HgMg3Te4 in P-43m
functional: MACE-MPA-0 (machine-learned potential)
unit cell volume: 282.6 Å³
number of formula units Z: 1

MgTe2Zn in R3m
functional: revPBE
cell volume V (hexagonal axes): 394.5 Å³
number of formula units Z: 3

CuNi4Pt5 in P4/mmm
functional: PBEsol
cell volume V (10 atoms): 129.1 Å³

CoRu2Sc3 in P4/mmm
functional: PBEsol
unit cell volume: 92.60 Å³
number of formula units Z: 1

WCoGe in Pnma
functional: r2SCAN+rVV10
conventional cell volume (12 atoms): 156.9 Å³

AlB2-type tantalum diboride in P6/mmm
functional: PET-MAD-S 1.6 (machine-learned potential)
volume of the conventional unit cell: 27.36 Å³
number of atoms in the cell: 3
volume per atom: 9.121 Å³

Au2Lu2Sn in P4_2/mnm
functional: r2SCAN
conventional cell volume: 440.6 Å³
number of atoms in the cell: 20
volume per atom: 22.03 Å³

C4H8AgNO3S2 in P2_1/c
functional: r2SCAN+rVV10
cell volume V: 825.4 Å³
number of formula units Z: 4

B2 HfIr in Pm-3m
functional: r2SCAN
unit-cell volume (Z = 1): 34.74 Å³

antifluorite sodium selenide
functional: PBE
unit cell volume: 319.6 Å³
number of atoms in the cell: 12

C10H8ClNO in P-1
functional: r2SCAN+rVV10
cell volume: 398.2 Å³
number of atoms in the cell: 42
volume per atom: 9.480 Å³

B4Er3V11 in P6/mmm
functional: PBE
cell volume V: 259.4 Å³
number of formula units Z: 1